First-principles data

crystal & space group & case & theory & result \\
\hline
ReRuBe2Si2 (rhenium ruthenium beryllium silicide) & P4mm & - & DFT (PBE) & atomic volume 11.6 Å³ per atom \\
Mg2Cd & Fm-3m & on the lattice of Mg2Sn & r2SCAN meta-GGA & density of electronic states g(E) within roughly 0.2 eV on either side of the Fermi level 0.479 states/eV per atom; average Fermi velocity 9.721 10⁵ m/s; direction-averaged Drude plasma frequency 7.161 eV; (ρλ)_avg over directions 10.30 10⁻¹⁶ Ω m² \\
Pd3Sn intermetallic & Pm-3m & fixed Ni3Sn cell & WC & density of electronic states g(E) within roughly 0.2 eV on either side of the Fermi level 0.274 states/eV per atom; average Fermi velocity 3.239 10⁵ m/s \\
Rb2OsO4 (rubidium osmium oxide) & P-62m & - & r2SCAN meta-GGA & maximum local moment m_max 0.73 Bohr magnetons; saturation magnetization 0.19 T \\